Calculated properties

double perovskite Ca2FeO6Os | r2SCAN+U | E_hull 0.0 meV atom⁻¹ | calculated density 6.16 g cm⁻³ | SOC-corrected formation energy -2.315 eV atom⁻¹
Nb5Mo3 (P4/mmm), neutral C interstitial, 32-atom cell, Nb-rich | SevenNet-0 (machine-learned potential) | energy of formation -0.51 eV
rhombohedral H6MnNa3 (R-3, rhombohedral) | vdW-DF-cx | magnetization M 0.20 μB/atom
YFe4B2 (Cmmm) | r2SCAN | ωp 3.68 eV | RMS Fermi velocity 4.28 ×10⁵ m/s | ρλ 17.4 ×10⁻¹⁶ Ω m² | lowest plasma frequency ωp 3.11 eV | maximum plasma frequency 3.98 eV | product of bulk resistivity and mean free path (ρ0λ) along the optimal axis 15.3 ×10⁻¹⁶ Ω m²
tetragonal NTi2ZnZr (P4/mmm, tetragonal) | r2SCAN | unscreened Drude plasma energy 3.04 eV | minimum Drude plasma frequency over polarization directions 2.96 eV | position of the lowest plasmon resonance 14.85 eV | solar energy absorption of an opaque layer 47 % | light transmittance τv of a 10 nm layer 21 % | bandwidth of hyperbolic dispersion 0.00 eV
Y6PdP2Se3 (C2/m) | r2SCAN | unscreened Drude plasma energy 2.61 eV | minimum Drude plasma frequency over polarization directions 2.15 eV | position of the lowest plasmon resonance 16.01 eV | solar energy absorption of an opaque layer 57 % | light transmittance τv of a 10 nm layer 64 % | bandwidth of hyperbolic dispersion 0.00 eV
monoclinic K2S6Sc2Sn (C2/m, monoclinic) | HSE06 | calculated band gap Eg 2.19 eV
tetragonal Al4Au3Ca2In (P-4m2, tetragonal), Hg_In, site fraction 1/4 | r2SCAN+SOC | DOS within ~0.4 eV of EF 0.387 states/eV per atom
monoclinic Au2La2Zn (C2/m, monoclinic) | r2SCAN | electric field gradient Vzz at Zn 5.27 ×10²¹ V/m² | ηQ(Zn) 0.48 | modulus of the zinc nuclear quadrupole coupling e²Qq/h 15.6 MHz | highest NQR transition frequency for Zn 4.48 MHz
BaPdSnSb (Cmcm) | r2SCAN+rVV10 | elastic modulus c11 84.3 GPa | elastic modulus c12 42.0 GPa | elastic modulus c13 34.9 GPa | elastic modulus c22 103 GPa | elastic modulus c23 54.0 GPa | elastic modulus c33 109 GPa
BaV3O8 (P21/m), at 300 K | r2SCAN+U | median group velocity of heat-carrying phonons along the direction of highest thermal conductivity 1.9 km s⁻¹
monoclinic Na2O7P2Pd (C2/c, monoclinic), Cl_O, 8f position, fractional coordinates 0.19, 0.48, 0.39, synthesis conditions most favouring the defect | r2SCAN with HSE06 band edges (remark: further charges may be stable) | formation energy for EF in the middle of the band gap 2.92 eV
tetragonal Ag2AsAuS4 (I-4, tetragonal), n-type conduction | r2SCAN + SOC (remark: The undoped crystal's own electrons and holes change the coefficient by 10 μV/K or more up to 10¹⁸ per cm³ at 600 K and up to 10¹⁹ at 900 K, and the second set's often at heavier doping and lower temperature too. Those values hang on the gap, and on giving electrons and holes the same relaxation time. r2SCAN usually makes a gap too narrow. HSE06 gives these bands a gap of 0.83 eV) | maximum PF/τ at 600 K with a Seebeck coefficient of at least 100 μV/K in magnitude 2.8 ×10¹⁰ W/(m K² s) | maximum PF/τ at 900 K with a Seebeck coefficient of at least 100 μV/K in magnitude 6.4 ×10¹⁰ W/(m K² s)
monoclinic F2LiO2Os (P21/c, monoclinic) | r2SCAN | E_hull 9 meV atom⁻¹ | atomization energy per atom 4.85 eV atom⁻¹ | calculated density 6.90 g cm⁻³ | SOC-corrected formation energy -1.999 eV atom⁻¹
Cd2MgS2Te (Imm2) | PET-OMAD-S (machine-learned potential) | formation enthalpy -0.72 eV atom⁻¹
Sc4HfAu5 (P4/mmm) | r2SCAN | N_3d(EF) of Sc in states/(eV·Sc atom) 0.78 | N_5d(EF) of Hf in states/(eV·Hf atom) 1.20 | N_5d(EF) of Au in states/(eV·Au atom) 0.10
tetragonal ordered Mg0.5Cd0.5Te (P-4m2, tetragonal), (112)-oriented surface, MgCdTe2-terminated, with MgCdTe2 beneath, from the bulk band edges | HSE06 | surface electron affinity χ 3.69 eV
tetragonal CaCoN (P42/mmc, tetragonal) | r2SCAN | mean atomic volume 14.9 Å3/atom
zinc-blende Ge0.5Si0.5 (F-43m, cubic) | Boltzmann equation in the hybrid HSE06 | HSE06 BTE fraction of phonon thermal conductivity arising from intermode tunneling at room temperature 0.23 % | ratio of maximum to minimum directional lattice thermal conductivity at room temperature from the Boltzmann transport equation with HSE06 1.00 | smallest principal value of the HSE06 BTE lattice thermal conductivity tensor at room temperature 136.17 W m-1 K-1 | mode-averaged relative phonon linewidth ⟨Γ/ω⟩ (HSE06 + BTE, 300 K) 0.15 % | HSE06 lattice thermal conductivity κ_lat at room temperature, averaged over x, y and z 136.17 W m-1 K-1
Hf4ZnC3 (P63/mmc) | r2SCAN | density of states at the Fermi level 0.20 per eV per atom
trigonal C3Si2Ti (P3m1, trigonal), (11-20)-oriented surface, 4.7 Å thick | LDA (remark: doubtful: it includes the strain energy of another functional's geometry) | E_surf 2.76 J/m^2
monoclinic AgMo6Te6 (C2/m, monoclinic) | r2SCAN+D4 | interlayer sliding barrier 2.16 meV Å⁻² | barrier height for layer gliding (at the higher-barrier gap where there are two) 2.16 meV Å⁻²
orthorhombic ordered Cd0.5Zn0.5Te (Pmc21, orthorhombic), (110)-oriented surface, 7.7 Å thick | HSE12 | surface electron affinity χ 3.32 eV
cubic Ag2HfIn (Fm-3m, cubic) | r2SCAN | minimum Ag–Hf interatomic distance 2.91 Å | minimum Ag–In interatomic distance 2.91 Å
wurtzite GaN (P63mc), Li on Ga's site next to a vacancy of N | HSE06 | magnetic moment (q = +1) 0 μB | magnetic moment (q = -1) 0 μB
Magnéli phase O29W10, (100)-oriented surface, O-terminated, with O and O beneath | r2SCAN | work function 7.02 eV
Mn3B4 (Immm), at 16 GPa | r2SCAN | magnetization M 0.94 μB/atom
orthorhombic In3La2Y2 (Cmmm, orthorhombic) | r2SCAN | formation enthalpy -0.49 eV atom⁻¹
Ag2GaSbS4 (Pmn21), at 300 K | r2SCAN | grain-interior phonon thermal conductivity parallel to a at 100 nm grain size 0.87 W m-1 K-1 | b-axis lattice thermal conductivity of a single 100 nm grain 0.47 W m-1 K-1 | lattice thermal conductivity along the c axis within a single 100 nm grain 0.68 W m-1 K-1
rhombohedral Bi2CaO6Zr (R3, rhombohedral) | r2SCAN | static dielectric constant ε0 31.5
orthorhombic C2N4SrZn (Cmcm, orthorhombic), n-type conduction | r2SCAN + SOC | Seebeck coefficient (1e+18 cm⁻³ doping, 300 K) -523 μV/K | Seebeck coefficient (1e+19 cm⁻³ doping, 300 K) -326 μV/K | Seebeck coefficient (1e+20 cm⁻³ doping, 300 K) -138 μV/K | Seebeck coefficient (1e+21 cm⁻³ doping, 300 K) -32 μV/K
Y2B3C2 (Cmmm) | r2SCAN | electrical resistivity along the a axis at room temperature 22 μΩ-cm | ρb(300 K) 16 μΩ-cm | resistivity ρc at room temperature 31 μΩ-cm